Simulation summary

Calculations on MoBrCl3 (P-1) with r2SCAN+U+rVV10 yield a hole mass (at 12° from [111]) of 2.9 m_e, a hole mass (at 4° from [11−1]) of 7.3 m_e and a hole mass (at 9° from [1−10]) of 39 m_e.
Calculations on Mo5O12F3 (P1) with r2SCAN+U yield a hole mass (at 8° from [1−1−1]) of 0.43 m_e and a hole mass (at 9° from [1−11]) of 1.7 m_e.
Calculations on Rb4TlY3O8 (R-3m) with r2SCAN meta-GGA yield a hole mass (in the ab plane) of 1.5 m_e and a hole mass (along c) of 2.5 m_e.
With r2SCAN meta-GGA, we obtain for Cu2ZrTeS2 (C2/m) a hole mass (along b) of 0.11 m_e, a hole mass (at 5° from c) of 0.57 m_e and a hole mass (at 5° from the normal to the bc plane) of 3.8 m_e.
Calculations on C6H18N2O6P2 (P21/c) with r2SCAN+rVV10 yield a hole mass (at 2° from [101]) of 6.9 m_e, a hole mass (at 15° from [10−1]) of 12 m_e and a hole mass (along b) of 15 m_e.
With r2SCAN meta-GGA, we obtain for LiHgNpO5 (C2/c) a hole mass (along b) of 1.7 m_e, a hole mass (at 19° from [101]) of 4.3 m_e and a hole mass (at 8° from [10−1]) of 7.1 m_e.
With r2SCAN meta-GGA, we obtain for Cs3MgZn2F9 (P-3m1) a hole mass (in the ab plane) of 5.7 m_e and a hole mass (along c) of 8.3 m_e.
Calculations on CrN6H18I7 (C2/m) with r2SCAN+U+rVV10 yield a hole mass (along a) of 1.1 m_e, a hole mass (along b) of 1.9 m_e and a hole mass (normal to the ab plane) of 23 m_e.
With r2SCAN+rVV10, we obtain for C14H8O2N2Br2 (P-1) a hole mass (at 10° from [1−10]) of 0.79 m_e, a hole mass (at 15° from [110]) of 1.2 m_e and a hole mass (at 11° from the normal to the ab plane) of 5.7 m_e.
Calculations on C13H15FN2O2 (C2/c) with r2SCAN+rVV10 yield a hole mass (at 9° from c) of 4.7 m_e, a hole mass (at 9° from the normal to the bc plane) of 14 m_e and a hole mass (along b) of 28 m_e.
Calculations on TcCl2F2 (Immm) with r2SCAN+rVV10 yield a hole mass (along c) of 2.1 m_e, a hole mass (along b) of 2.8 m_e and a hole mass (along a) of 3.1 m_e.
Calculations on CsLiThO3 (Cmcm) with r2SCAN meta-GGA yield a hole mass (along c) of 0.54 m_e and a hole mass (along a) of 2.5 m_e.
With r2SCAN meta-GGA, we obtain for Cs2Ca(CO3)2 (R-3m) a hole mass (in the ab plane) of 2.4 m_e.
Calculations on Sr5Ca3Mn5Ti3O24 (P1) with r2SCAN+U yield a hole mass (along a) of 1.5 m_e, a hole mass (at 16° from the normal to the ac plane) of 3.5 m_e and a hole mass (at 16° from c) of 3.8 m_e.
Calculations on C16H28Cl2Pt (P-1) with r2SCAN+rVV10 yield a hole mass (along a) of 8.5 m_e.
Calculations on Tl2TeI2Br4 (I4/m) with r2SCAN+rVV10 yield a hole mass (in the ab plane) of 2.1 m_e and a hole mass (along c) of 1.7 m_e.
Calculations on LuMg2MnH8 (P-3m1) with r2SCAN meta-GGA yield a hole mass (in the ab plane) of 3.7 m_e and a hole mass (along c) of 2.1 m_e.
With r2SCAN+U+rVV10, we obtain for Cs2MgNiCl6 (P-3m1) a hole mass (in the ab plane) of 2.5 m_e and a hole mass (along c) of 10 m_e.
Calculations on Li3NdEr2Se6 (C2/m) with r2SCAN meta-GGA yield a hole mass (normal to the ab plane) of 0.35 m_e, a hole mass (along a) of 1.9 m_e and a hole mass (along b) of 1.9 m_e.
Calculations on K2NaAs (P6_3/mmc) with r2SCAN+rVV10 yield a hole mass (in the ab plane) of 2.0 m_e and a hole mass (along c) of 4.1 m_e.
Calculations on SiH2SeS (P1) with r2SCAN+rVV10 yield a hole mass (along a) of 0.26 m_e and a hole mass (at 2° from b) of 1.4 m_e.
With r2SCAN+rVV10, we obtain for Pb2Ti3O8 (C2/m) a hole mass (at 20° from the normal to the bc plane) of 0.35 m_e, a hole mass (at 20° from c) of 1.2 m_e and a hole mass (along b) of 1.4 m_e.
With r2SCAN meta-GGA, we obtain for Ba2CaC6O6N6 (R-3) a hole mass (in the ab plane) of 5.2 m_e and a hole mass (along c) of 26 m_e.
With r2SCAN+rVV10, we obtain for K4HCl2F (P2/m) a hole mass (along b) of 2.7 m_e and a hole mass (at 15° from c) of 26 m_e.
With r2SCAN meta-GGA, we obtain for Lu3Y13O24 (C2) a hole mass (at 3° from c) of 2.6 m_e, a hole mass (along b) of 6.8 m_e and a hole mass (at 3° from the normal to the bc plane) of 11 m_e.
With r2SCAN+rVV10, we obtain for K3NpPu3Te8 (R-3m) a hole mass (in the ab plane) of 2.7 m_e.
Calculations on NaGa4I5 (I4/m) with r2SCAN+rVV10 yield a hole mass (in the ab plane) of 0.65 m_e and a hole mass (along c) of 0.31 m_e.
Calculations on Ta2O3(TeO3)2 (P2_1/c) with r2SCAN meta-GGA yield a hole mass (along b) of 5.4 m_e, a hole mass (at 20° from a) of 14 m_e and a hole mass (at 5° from [101]) of 21 m_e.
With r2SCAN+rVV10, we obtain for NpSeI (Pmmn) a hole mass (along a) of 0.56 m_e and a hole mass (along b) of 6.3 m_e.
With r2SCAN+U, we obtain for CrVO3 (P1) a hole mass (at 6° from [1−10]) of 2.9 m_e and a hole mass (along [110]) of 6.0 m_e.
Calculations on CaThP2 (R-3m) with r2SCAN+rVV10 yield a hole mass (in the ab plane) of 0.63 m_e and a hole mass (along c) of 0.84 m_e.
With r2SCAN meta-GGA, we obtain for Sr6Y2Al4O15 (C2) a hole mass (at 35° from the normal to the ab plane) of 6.0 m_e, a hole mass (along b) of 7.9 m_e and a hole mass (at 35° from a) of 18 m_e.